First-principles data

We ran PET-OMAD-S (machine-learned potential) on TiAlN [I-4m2, #119] and found that its shear modulus (Hill average) is 63.36 GPa, its Young's modulus (Hill average) is 169.1 GPa, its elastic constant C11 is 238.3 GPa, its elastic constant C12 is 128.2 GPa, its elastic constant C13 is 139.1 GPa and its elastic constant C33 is 244.9 GPa.
When InGaAlSb₃ [Imm2, #44] is calculated with GGA-PBEsol, the shear modulus (Hill average) is 26.22 GPa, the Young's modulus (Hill average) is 66.78 GPa, the Poisson's ratio (Hill average) is 0.274, the Vickers hardness (empirical estimate) is 3.959 GPa and the longitudinal speed of sound in a polycrystal is 4.027 km/s.